Simulation summary

formula & space group & method & result \\
\hline
C9H7ClN2S2 & P2_1, monoclinic & r2SCAN+rVV10 & stiffness matrix element C46 0.7 GPa \\
lead chloride iodide (PbICl) & Pnma, orthorhombic & r2SCAN+rVV10 & stiffness matrix element C11 33.7 GPa; stiffness matrix element C12 30.0 GPa; stiffness matrix element C13 10.6 GPa; stiffness matrix element C22 51.5 GPa; stiffness matrix element C23 30.3 GPa; stiffness matrix element C33 39.9 GPa \\
C11H17N3O3 & Pc, monoclinic & r2SCAN+rVV10 & stiffness matrix element C11 17.5 GPa; stiffness matrix element C12 8.9 GPa; stiffness matrix element C13 12.9 GPa; stiffness matrix element C22 25.0 GPa; stiffness matrix element C23 15.3 GPa; stiffness matrix element C33 26.7 GPa \\
Ba2IrO6Zr & Fm-3m, cubic & r2SCAN & stiffness matrix element C11 322 GPa; stiffness matrix element C12 108 GPa; stiffness matrix element C44 77.5 GPa \\